When a vacancy on the O sublattice (VO) in BaLu2O4 in Pnma (multiplicity 4, Wyckoff letter c, fractional position 0.07, 0.25, 0.57) is calculated with DFT-HSE06 (remark: further charges may be stable), the 0–0 transition energy for hole capture starting from charge state +1 is 2.95 eV, the reorganization energy for hole capture by the q = +1 defect is 0.89 eV, the average phonon energy ⟨ħω⟩ for hole trapping at a defect of charge +1 is 46 meV, the lower-bound estimate of the Huang–Rhys parameter S for hole trapping in charge state +1 is 19.4, the classical activation barrier to radiationless hole capture at a centre of charge +1 is 1.19 eV and the luminescence band maximum for radiative capture of a hole by the defect with charge +1 is 2.06 eV. When a S-for-F substitution (SF) in CsSi(P2O7)F in P21 is calculated with r2SCAN with HSE06 band edges (remark: further charges may be stable), the 0–0 transition energy for hole capture starting from charge state -1 is 3.86 eV, the reorganization energy for hole capture by the q = -1 defect is 0.95 eV, the average phonon energy ⟨ħω⟩ for hole trapping at a defect of charge -1 is 80 meV, the lower-bound estimate of the Huang–Rhys parameter S for hole trapping in charge state -1 is 11.9, the classical activation barrier to radiationless hole capture at a centre of charge -1 is 2.22 eV and the luminescence band maximum for radiative capture of a hole by the defect with charge -1 is 2.91 eV. We ran r2SCAN with HSE06 band edges on a S-for-F substitution (SF) in matlockite-type strontium chlorofluoride and found that its ZPL energy for electron capture by the 0 charge state is 4.10 eV, its lattice relaxation energy for electron capture by the 0 charge state is 1.10 eV, its mean phonon energy Eph for capture of an electron by the 0 charge state is 29 meV, its lower bound to the Huang-Rhys S factor for electron capture at a centre in charge state 0 is 37.4, its classical ΔEb for nonradiative electron capture at charge 0 is 2.03 eV and its emission peak energy for radiative electron capture in charge state 0 is 2.99 eV. We ran r2SCAN with HSE06 band edges on a vacancy on the Ca sublattice (VCa) in CaMg3SiN4 in I41/a (remark: further charges may be stable) and found that its ZPL energy for electron capture by the -1 charge state is 2.56 eV, its lattice relaxation energy for electron capture by the -1 charge state is 0.53 eV, its mean phonon energy Eph for capture of an electron by the -1 charge state is 73 meV, its lower bound to the Huang-Rhys S factor for electron capture at a centre in charge state -1 is 7.3, its classical ΔEb for nonradiative electron capture at charge -1 is 1.95 eV and its emission peak energy for radiative electron capture in charge state -1 is 2.03 eV. We ran r2SCAN+rVV10 with HSE06 band edges on S on the Bi site (SBi) in Bi2TeS2 in R3m (Wyck. 3a, frac. coords. 0 0 0) and found that its 0–0 transition energy for hole capture starting from charge state 0 is 0.70 eV, its reorganization energy for hole capture by the q = 0 defect is 0.35 eV, its average phonon energy ⟨ħω⟩ for hole trapping at a defect of charge 0 is 14 meV, its lower-bound estimate of the Huang–Rhys parameter S for hole trapping in charge state 0 is 24.7, its classical activation barrier to radiationless hole capture at a centre of charge 0 is 0.09 eV and its luminescence band maximum for radiative capture of a hole by the defect with charge 0 is 0.35 eV. We ran r2SCAN with HSE06 band edges on a F-for-O substitution (FO) in Pr2MoB2O9 in P-1 (on the 2i (0.36, 0.06, 0.38) site) (remark: further charges may be stable) and found that its 0–0 transition energy for hole capture starting from charge state 0 is 3.32 eV, its reorganization energy for hole capture by the q = 0 defect is 1.05 eV, its average phonon energy ⟨ħω⟩ for hole trapping at a defect of charge 0 is 78 meV, its lower-bound estimate of the Huang–Rhys parameter S for hole trapping in charge state 0 is 13.5, its classical activation barrier to radiationless hole capture at a centre of charge 0 is 1.24 eV and its luminescence band maximum for radiative capture of a hole by the defect with charge 0 is 2.28 eV. We ran r2SCAN with HSE06 band edges on a Ba-for-Cs substitution (BaCs) in Cs2LiAl3F12 in R-3m and found that its 0–0 transition energy for hole capture starting from charge state 0 is 8.65 eV, its reorganization energy for hole capture by the q = 0 defect is 1.00 eV, its average phonon energy ⟨ħω⟩ for hole trapping at a defect of charge 0 is 47 meV, its classical activation barrier to radiationless hole capture at a centre of charge 0 is 14.70 eV, its luminescence band maximum for radiative capture of a hole by the defect with charge 0 is 7.65 eV and its PL FWHM (300 K, hole capture, initial charge 0) is 0.60 eV. When a Li-for-Ca substitution (LiCa) in anhydrite (calcium sulphate) in Cmcm is calculated with r2SCAN with HSE06 band edges (remark: further charges may be stable), the ZPL energy for electron capture by the 0 charge state is 6.31 eV, the lattice relaxation energy for electron capture by the 0 charge state is 1.44 eV, the mean phonon energy Eph for capture of an electron by the 0 charge state is 79 meV, the lower bound to the Huang-Rhys S factor for electron capture at a centre in charge state 0 is 18.3, the classical ΔEb for nonradiative electron capture at charge 0 is 4.11 eV and the emission peak energy for radiative electron capture in charge state 0 is 4.87 eV. When La on the vanadium site (La_V) in LaV2O6(IO3) in Pbcm (multiplicity 4, Wyckoff letter c, fractional position 0.47, 0.25, 0) is calculated with r2SCAN with HSE06 band edges, the ZPL energy for electron capture by the -1 charge state is 2.27 eV, the lattice relaxation energy for electron capture by the -1 charge state is 0.58 eV, the mean phonon energy Eph for capture of an electron by the -1 charge state is 60 meV, the lower bound to the Huang-Rhys S factor for electron capture at a centre in charge state -1 is 9.7, the classical ΔEb for nonradiative electron capture at charge -1 is 1.24 eV and the emission peak energy for radiative electron capture in charge state -1 is 1.69 eV. We ran r2SCAN with HSE06 band edges on a F-for-Se substitution (FSe) in HgGa4P4Se in R3m and found that its 0–0 transition energy for hole capture starting from charge state 0 is 1.03 eV, its reorganization energy for hole capture by the q = 0 defect is 0.65 eV, its average phonon energy ⟨ħω⟩ for hole trapping at a defect of charge 0 is 14 meV, its lower-bound estimate of the Huang–Rhys parameter S for hole trapping in charge state 0 is 46.1 and its classical activation barrier to radiationless hole capture at a centre of charge 0 is 0.05 eV. When Mo on As's site in Li4InAsO6 in C2 is calculated with r2SCAN with HSE06 band edges (remark: further charges may be stable), the 0–0 transition energy for hole capture starting from charge state 0 is 2.89 eV, the reorganization energy for hole capture by the q = 0 defect is 1.07 eV, the average phonon energy ⟨ħω⟩ for hole trapping at a defect of charge 0 is 76 meV, the lower-bound estimate of the Huang–Rhys parameter S for hole trapping in charge state 0 is 14.2, the classical activation barrier to radiationless hole capture at a centre of charge 0 is 0.77 eV and the luminescence band maximum for radiative capture of a hole by the defect with charge 0 is 1.82 eV. When Sn on the Ba site (SnBa) in cubic perovskite barium tin oxide is calculated with r2SCAN with HSE06 band edges (remark: further charges may be stable), the 0–0 transition energy for hole capture starting from charge state 0 is 1.43 eV, the reorganization energy for hole capture by the q = 0 defect is 0.94 eV, the average phonon energy ⟨ħω⟩ for hole trapping at a defect of charge 0 is 41 meV, the lower-bound estimate of the Huang–Rhys parameter S for hole trapping in charge state 0 is 22.9 and the classical activation barrier to radiationless hole capture at a centre of charge 0 is 0.06 eV. When an interstitial H atom (H_i) in γ-manganese tetraphosphide is calculated with r2SCAN with HSE06 band edges, the 0–0 transition energy for hole capture starting from charge state 0 is 1.08 eV, the reorganization energy for hole capture by the q = 0 defect is 0.38 eV, the average phonon energy ⟨ħω⟩ for hole trapping at a defect of charge 0 is 47 meV, the lower-bound estimate of the Huang–Rhys parameter S for hole trapping in charge state 0 is 8.1, the classical activation barrier to radiationless hole capture at a centre of charge 0 is 0.33 eV and the luminescence band maximum for radiative capture of a hole by the defect with charge 0 is 0.70 eV. We ran r2SCAN with HSE06 band edges on a Ta interstitial (Ta_i) in gamma-tantalum oxynitride (remark: further charges may be stable) and found that its 0–0 transition energy for hole capture starting from charge state +3 is 2.30 eV, its reorganization energy for hole capture by the q = +3 defect is 0.79 eV, its average phonon energy ⟨ħω⟩ for hole trapping at a defect of charge +3 is 44 meV, its classical activation barrier to radiationless hole capture at a centre of charge +3 is 0.72 eV, its luminescence band maximum for radiative capture of a hole by the defect with charge +3 is 1.51 eV and its PL FWHM (300 K, hole capture, initial charge +3) is 0.53 eV. When a Be interstitial (Be_i) in MgBeO2 in Pna21 is calculated with r2SCAN with HSE06 band edges (remark: further charges may be stable), the 0–0 transition energy for hole capture starting from charge state +1 is 5.41 eV, the reorganization energy for hole capture by the q = +1 defect is 2.26 eV, the average phonon energy ⟨ħω⟩ for hole trapping at a defect of charge +1 is 79 meV, the lower-bound estimate of the Huang–Rhys parameter S for hole trapping in charge state +1 is 28.6, the classical activation barrier to radiationless hole capture at a centre of charge +1 is 1.10 eV and the luminescence band maximum for radiative capture of a hole by the defect with charge +1 is 3.16 eV. We ran r2SCAN with HSE06 band edges on an Al-for-Ge substitution (AlGe) in Ca3Ge4 in P63/m (6h position, fractional coordinates 0.37, 0.06, 0.25) and found that its 0–0 transition energy for hole capture starting from charge state -1 is 0.42 eV, its reorganization energy for hole capture by the q = -1 defect is 0.07 eV, its luminescence band maximum for radiative capture of a hole by the defect with charge -1 is 0.35 eV and its PL FWHM (300 K, hole capture, initial charge -1) is 0.14 eV.